compound; functional; κL (avg., isotopically pure, 300 K, r2SCAN-BTE) [W/(m K)]; four-phonon scattering fraction for heat-carrying modes at 300 K from the Boltzmann transport equation with r2SCAN [%]
double perovskite CaO6Sr2Te; r2SCAN; 2.75; 11